Computed values

W2As3 (space group C2/m)
functional: r2SCAN
unit cell volume (Z = 4): 349.6 Å³

PbFCl-type lanthanum fluorosulfide
functional: PBEsol
cell volume: 110.4 Å³
number of formula units Z: 2

AuCa (space group Cmcm)
functional: r2SCAN
unit cell volume: 225.1 Å³
number of formula units Z: 4
volume per atom: 28.14 Å³

ZnV4GaC2 (space group P-6m2)
functional: PBEsol
conventional cell volume (Z = 1): 92.92 Å³

BeAl2SnN4 (space group Cm)
functional: r2SCAN
unit cell volume: 513.6 Å³
number of atoms in the cell: 48
volume per atom: 10.70 Å³

BaCaTi2O6 (space group P4/mmm)
functional: SevenNet-l3i5 (machine-learned potential)
unit cell volume (10 atoms): 124.3 Å³

La2IrCu3Sn4 (space group P-4m2)
functional: r2SCAN
cell volume: 216.7 Å³
number of atoms in the cell: 10
volume per atom: 21.67 Å³

Rb2SnZn2Te4 (space group C2/m)
functional: LDA
conventional cell volume: 565.1 Å³
number of atoms in the cell: 18

PdAlF6 (space group C2/m)
functional: r²SCAN+rVV10
volume of the conventional unit cell: 185.5 Å³
number of atoms in the cell: 16

HfZr (space group P-6m2)
functional: PBE
conventional cell volume: 45.94 Å³
number of formula units Z: 1

BaAu2SnSeS3 (space group P1)
functional: PBEsol
unit-cell volume (8 atoms): 208.8 Å³

K2NiF4-type Ba2RuO4 (space group I4/mmm)
functional: SevenNet-l3i5 (machine-learned potential)
conventional cell volume: 222.1 Å³
number of formula units Z: 2